{"compound": "Zn₂SnPbAs₂Sb₂", "space_group": "C2", "method": "DFT-r2SCAN", "unit cell volume [Å³]": 464.8, "number of formula units Z": 2}
{"compound": "SrCd₂Br₆", "space_group": "R3̄", "method": "vdW-DF3-opt2", "volume of the unit cell (hexagonal axes) [Å³]": 835.1, "number of formula units Z": 3}